Calculated properties

LiMgAlSe3 in Cc, #9
functional: r2SCAN
unit cell volume (24 atoms): 584.2 Å³